ordered Cs0.25K0.75Cl in Pm-3m by DFT (PBEsol) -> birefringence Δn (n_e − n_o) 0.000
ordered Na1.25Li0.75Te in P-43m by DFT-LDA -> birefringence Δn (n_e − n_o) 0.000